1. Co2Be [Fd-3m]: r2SCAN unit cell volume (Z = 32) 914.9 Å³
2. Zr3TiTa2Ge4 [Amm2]: r2SCAN volume of the conventional unit cell 356.5 Å³, number of formula units Z 2
3. Ta2Nb3Bi [Amm2]: r2SCAN unit-cell volume 227.9 Å³, number of formula units Z 2, volume per atom 18.99 Å³
4. YIrB4 [I4/mmm]: r2SCAN unit cell volume (48 atoms) 527.0 Å³
5. Cu3PSe4 [I-42m]: r2SCAN volume of the unit cell (Z = 2) 327.0 Å³
6. ScGa2AlO6 [R3]: PBE unit cell volume (hexagonal axes, Z = 3) 305.6 Å³, volume per atom 10.19 Å³
7. BAs [P63/mmc]: rev-vdW-DF2 unit cell volume 74.03 Å³, number of formula units Z 2
8. KInSb [C2/m]: r2SCAN cell volume V 437.8 Å³, number of atoms in the cell 12, volume per atom 36.48 Å³
9. BaSr2Pb3Se6 [C2/m]: r2SCAN unit cell volume 750.7 Å³, number of formula units Z 2
10. B2AsSb [P-4m2]: PBE+D4 unit cell volume (Z = 1) 62.98 Å³, volume per atom 15.74 Å³
11. Zn2CuGaSe4 [Amm2]: r2SCAN volume of the conventional unit cell (16 atoms) 359.2 Å³
12. La2PdAgO6 [R-3]: SevenNet-l3i5 (machine-learned potential) cell volume (hexagonal axes) 422.8 Å³, number of formula units Z 3, volume per atom 14.09 Å³
13. Mg6CdHgF16 [C2/m]: r2SCAN cell volume 574.3 Å³, number of formula units Z 2
14. AcHfF7 [R3]: r2SCAN volume of the unit cell (hexagonal axes) 351.5 Å³, number of atoms in the cell 27, volume per atom 13.02 Å³
15. SiC [P63/mmc]: r2SCAN volume of the conventional unit cell (Z = 2) 33.22 Å³, volume per atom 8.305 Å³
16. In4P3Cl3 [P-1]: optB88-vdW conventional cell volume (Z = 1) 257.6 Å³
17. NbTaSe2Te2 [P-6m2]: rev-vdW-DF2 unit-cell volume 145.8 Å³, number of formula units Z 1
18. SrPb2AcO6 [Imm2]: PBE unit cell volume (Z = 2) 328.2 Å³
19. MgScCuZn [F-43m]: SevenNet-l3i5 (machine-learned potential) cell volume (Z = 4) 271.7 Å³, volume per atom 16.98 Å³
20. rhombohedral graphite (C): r2SCAN+rVV10 unit cell volume (hexagonal axes) 52.27 Å³, number of atoms in the cell 6
21. Mg7Zn8Os(CO3)16 [R-3]: r2SCAN cell volume V (hexagonal axes) 2237 Å³, number of atoms in the cell 240
22. VMo3 [P4/mmm]: MACE-MPA-0 (machine-learned potential) unit cell volume 60.96 Å³, number of atoms in the cell 4
23. ordered ScTi3As0.5P1.5 [Amm2]: PET-OMAD-S (machine-learned potential) unit-cell volume 371.0 Å³, number of atoms in the cell 24
24. NaCrSe2 [R-3m]: r2SCAN unit cell volume (hexagonal axes) 248.6 Å³, number of atoms in the cell 12
25. TlBiSnTe3 [P21/m]: r2SCAN+rVV10 cell volume 416.4 Å³, number of atoms in the cell 12
26. LaScOTe2 [P4/nmm]: revTPSS unit cell volume 259.1 Å³, number of formula units Z 2
27. Cs6AgBr5 [C2/m]: r2SCAN+rVV10 cell volume 1147 Å³, number of formula units Z 2, volume per atom 47.79 Å³
28. In4BiSb3 [I4mm]: HSE06+D3(BJ) volume of the conventional unit cell 431.6 Å³, number of atoms in the cell 16
29. LuZrSbO6 [P312]: r2SCAN unit cell volume 116.9 Å³, number of atoms in the cell 9
30. MoGa2B2 [Imm2]: PBEsol volume of the conventional unit cell 122.8 Å³, number of atoms in the cell 10
31. TiSn [P63/mmc]: HSE06 unit cell volume 87.99 Å³, number of atoms in the cell 4, volume per atom 22.00 Å³
32. Ga2AlP2Sb [Cm]: PET-MAD-S 1.6 (machine-learned potential) volume of the unit cell 274.7 Å³, number of atoms in the cell 12